{"compound": "NbPt3Si", "space_group": "No. 129", "method": "r2SCAN", "volume of the unit cell [Å³]": 313.8, "number of atoms in the cell": 20, "volume per atom [Å³]": 15.69}
{"compound": "Mg4Hg3P2", "space_group": "P-3m1", "method": "PBEsol", "volume of the unit cell [Å³]": 178.3, "number of formula units Z": 1}
{"compound": "BrMg2P", "space_group": "No. 160", "method": "PBE+D3(BJ)", "volume of the unit cell (hexagonal axes) [Å³]": 317.6, "number of atoms in the cell": 12}
{"compound": "VCo3Al2", "space_group": "P4/mmm", "method": "PET-OMat-S (machine-learned potential)", "volume of the unit cell [Å³]": 70.90, "number of formula units Z": 1}
{"compound": "Zn(NH2)2", "space_group": "I-42d", "method": "r2SCAN", "volume of the unit cell (28 atoms) [Å³]": 268.0}
{"compound": "AlCu6Mn", "space_group": "No. 187", "method": "r2SCAN", "volume of the unit cell (8 atoms) [Å³]": 97.60, "volume per atom [Å³]": 12.20}
{"compound": "GeO8Sn3", "space_group": "No. 3", "method": "PBE", "volume of the unit cell [Å³]": 142.3, "number of formula units Z": 1}
{"compound": "B6Ga3Ni20", "space_group": "No. 225", "method": "r2SCAN", "volume of the unit cell [Å³]": 1125, "number of atoms in the cell": 116, "volume per atom [Å³]": 9.700}
{"compound": "NbCo", "space_group": "Pnma", "method": "r2SCAN", "volume of the unit cell (Z = 4) [Å³]": 114.7, "volume per atom [Å³]": 14.34}
{"compound": "1T-HfSe2", "method": "r²SCAN+rVV10", "volume of the unit cell [Å³]": 75.57, "number of atoms in the cell": 3}
{"compound": "Al3Ti2Zn3", "space_group": "No. 47", "method": "r2SCAN", "volume of the unit cell (8 atoms) [Å³]": 119.2}
{"compound": "Cu2MnSnSe2S2", "space_group": "C2", "method": "r2SCAN", "volume of the unit cell (16 atoms) [Å³]": 351.0}
{"compound": "BaHfSe3", "space_group": "No. 194", "method": "PBE", "volume of the unit cell [Å³]": 288.5, "number of atoms in the cell": 10}
{"compound": "AlGa4P4Sb", "space_group": "No. 44", "method": "r²SCAN-L", "volume of the unit cell [Å³]": 437.3, "number of formula units Z": 2}
{"compound": "La2ZrN2Te2", "space_group": "I4/mmm", "method": "r2SCAN", "volume of the unit cell [Å³]": 321.7, "number of atoms in the cell": 14, "volume per atom [Å³]": 22.98}
{"compound": "Ga3S7", "space_group": "No. 4", "method": "r²SCAN+rVV10", "volume of the unit cell (Z = 8) [Å³]": 1918}
{"compound": "rock-salt LuBi", "space_group": "Fm-3m", "method": "PBE", "volume of the unit cell [Å³]": 242.6, "number of atoms in the cell": 8}
{"compound": "Ta4Ti4W3", "space_group": "No. 12", "method": "r2SCAN", "volume of the unit cell (22 atoms) [Å³]": 373.3, "volume per atom [Å³]": 16.97}
{"compound": "Cr2SbTe2", "space_group": "P63/mmc", "method": "LDA", "volume of the unit cell [Å³]": 225.0, "number of formula units Z": 2, "volume per atom [Å³]": 22.50}
{"compound": "L12 FePd3", "method": "PW91", "volume of the unit cell [Å³]": 58.92, "number of formula units Z": 1}
{"compound": "PdRhScZn", "space_group": "No. 216", "method": "r2SCAN", "volume of the unit cell [Å³]": 242.2, "number of atoms in the cell": 16}
{"compound": "B1 HLi", "method": "r2SCAN", "volume of the unit cell (8 atoms) [Å³]": 65.48}
{"compound": "ClCu2F", "space_group": "No. 123", "method": "AM05", "volume of the unit cell (4 atoms) [Å³]": 54.48}
{"compound": "AlAuTe2", "space_group": "No. 166", "method": "PET-OMat-S+D3(BJ) (machine-learned potential)", "volume of the unit cell (hexagonal axes) [Å³]": 347.2, "number of atoms in the cell": 12, "volume per atom [Å³]": 28.93}
{"compound": "(H3O)CF3SO3", "space_group": "No. 14", "method": "r²SCAN+rVV10", "volume of the unit cell [Å³]": 512.2, "number of atoms in the cell": 48, "volume per atom [Å³]": 10.67}
{"compound": "CdHfN2", "space_group": "I41/amd", "method": "LDA", "volume of the unit cell [Å³]": 194.8, "number of atoms in the cell": 16}
{"compound": "Be4Mg2S3Se3", "space_group": "No. 156", "method": "PBEsol", "volume of the unit cell [Å³]": 218.7, "number of formula units Z": 1}
{"compound": "HfN8Sc2Zr5", "space_group": "No. 139", "method": "N12", "volume of the unit cell [Å³]": 366.1, "number of formula units Z": 2}
{"compound": "HfMgSc2", "space_group": "No. 123", "method": "r2SCAN", "volume of the unit cell [Å³]": 93.48, "number of atoms in the cell": 4, "volume per atom [Å³]": 23.37}
{"compound": "TiS", "space_group": "Fm-3m", "method": "PBE", "volume of the unit cell [Å³]": 122.6, "number of atoms in the cell": 8}
{"compound": "C2GaTa4Zn", "space_group": "No. 187", "method": "PET-OMat-S (machine-learned potential)", "volume of the unit cell (Z = 1) [Å³]": 116.2}
{"compound": "AsGe4Li2Sb5", "space_group": "No. 8", "method": "HSEsol+SOC", "volume of the unit cell [Å³]": 652.6, "number of formula units Z": 2}